Simulation summary

With r²SCAN, we obtain for CaPb3Zr4O12 (P1) an energy above hull of 42 meV/atom, a cohesive energy of 6.29 eV/atom, a density of 7.17 g/cm³ and a formation energy with spin-orbit coupling of -2.869 eV/atom.

Calculations on SbI<sub>2</sub>F<sub>6</sub> (P-1) with r2SCAN+rVV10 yield an energy above hull of 0.0 meV/atom, a cohesive energy of 3.14 eV/atom, a density of 4.67 g/cm³ and a formation energy with spin-orbit coupling of -1.917 eV/atom.

Calculations on ZnCd<sub>2</sub>MgO<sub>4</sub> (Imma) with r²SCAN yield an energy above hull of 77 meV/atom, a cohesive energy of 3.79 eV/atom and a density of 6.98 g/cm³.

With r²SCAN, we obtain for Y<sub>5</sub>LiS<sub>8</sub> (I-4) an energy above hull of 46 meV/atom, a cohesive energy of 5.55 eV/atom and a density of 4.09 g/cm³.

With r²SCAN, we obtain for SrNa<sub>4</sub>Si<sub>3</sub>O<sub>9</sub> (R32) an energy above hull of 36 meV/atom, a cohesive energy of 5.42 eV/atom and a density of 3.08 g/cm³.

With r2SCAN+rVV10, we obtain for MgKSbTe<sub>3</sub> (P2<sub>1</sub>/m) an energy above hull of 11 meV/atom, a cohesive energy of 2.91 eV/atom, a density of 4.42 g/cm³ and a formation energy with spin-orbit coupling of -0.730 eV/atom.

Calculations on GaInBa<sub>2</sub>Se<sub>5</sub> (Cmc2<sub>1</sub>) with r2SCAN+rVV10 yield an energy above hull of 30 meV/atom, a cohesive energy of 4.12 eV/atom and a density of 5.53 g/cm³.

Calculations on PuAgLiCl<sub>6</sub> (P-31c) with r2SCAN+rVV10 yield an energy above hull of 4 meV/atom, a cohesive energy of 3.63 eV/atom, a density of 4.36 g/cm³ and a formation energy with spin-orbit coupling of -1.823 eV/atom.

Calculations on molysite (FeCl3) (R-3) with r2SCAN+U+rVV10 yield an energy above hull of 0.0 meV/atom and a density of 2.92 g/cm³. As measured, it has a density of 2.898 g/cm³ (298 K).

With r²SCAN, we obtain for SrIn2NpF8 (Pmmm) an energy above hull of 127 meV/atom, a cohesive energy of 4.79 eV/atom, a density of 5.53 g/cm³ and a formation energy with spin-orbit coupling of -3.287 eV/atom.

Calculations on SrBaAs<sub>2</sub> (P-62m) with r2SCAN+rVV10 yield an energy above hull of 41 meV/atom, a cohesive energy of 3.83 eV/atom and a density of 4.68 g/cm³.

Calculations on PbBiO(AsO4) (C2/m) with r²SCAN yield an energy above hull of 14 meV/atom, a cohesive energy of 4.19 eV/atom, a density of 7.87 g/cm³ and a formation energy with spin-orbit coupling of -1.315 eV/atom.

Calculations on HgSiTe3 (C2/m) with r2SCAN+rVV10 yield an energy above hull of 41 meV/atom, a cohesive energy of 2.70 eV/atom, a density of 6.13 g/cm³ and a formation energy with spin-orbit coupling of -0.086 eV/atom.

With r2SCAN+rVV10, we obtain for RbPBr<sub>3</sub> (P-1) an energy above hull of 60 meV/atom, a cohesive energy of 2.72 eV/atom and a density of 3.53 g/cm³.

Calculations on CuAc<sub>2</sub>LaS<sub>5</sub> (Cmc2<sub>1</sub>) with r²SCAN yield an energy above hull of 18 meV/atom, a cohesive energy of 5.44 eV/atom, a density of 6.11 g/cm³ and a formation energy with spin-orbit coupling of -2.146 eV/atom.

Calculations on AlSiSe<sub>3</sub> (P-31m) with r2SCAN+rVV10 yield an energy above hull of 1 meV/atom, a cohesive energy of 4.06 eV/atom and a density of 4.25 g/cm³.

Calculations on C<sub>13</sub>H<sub>10</sub>ClN<sub>3</sub>OS (P-1) with r2SCAN+rVV10 yield an energy above hull of 263 meV/atom, a cohesive energy of 5.09 eV/atom and a density of 1.56 g/cm³.

With r²SCAN, we obtain for Na3AcPu2S6 (C2/m) an energy above hull of 10 meV/atom, a cohesive energy of 4.57 eV/atom, a density of 5.38 g/cm³ and a formation energy with spin-orbit coupling of -1.971 eV/atom.

Calculations on OsCs<sub>4</sub>O<sub>4</sub> (I4/m) with r²SCAN yield an energy above hull of 0.0 meV/atom, a cohesive energy of 3.88 eV/atom, a density of 5.87 g/cm³ and a formation energy with spin-orbit coupling of -1.409 eV/atom.

Calculations on ZrY<sub>2</sub>Se<sub>5</sub> (Pnma) with r²SCAN yield an energy above hull of 42 meV/atom, a cohesive energy of 5.24 eV/atom and a density of 5.87 g/cm³.

With r2SCAN+rVV10, we obtain for RhHg<sub>2</sub>KBr<sub>8</sub> (P-1) an energy above hull of 33 meV/atom, a cohesive energy of 2.44 eV/atom, a density of 5.58 g/cm³ and a formation energy with spin-orbit coupling of -0.758 eV/atom.

With r2SCAN+U, we obtain for GaMnBaF<sub>7</sub> (C2/c) an energy above hull of 0.0 meV/atom and a density of 4.92 g/cm³.

Calculations on WFeLaCaO<sub>6</sub> (P1) with r2SCAN+U yield an energy above hull of 51 meV/atom and a density of 6.84 g/cm³.

Calculations on Ga<sub>2</sub>Li<sub>2</sub>Se<sub>3</sub>S (C2) with r²SCAN yield an energy above hull of 3 meV/atom, a cohesive energy of 3.51 eV/atom and a density of 3.90 g/cm³.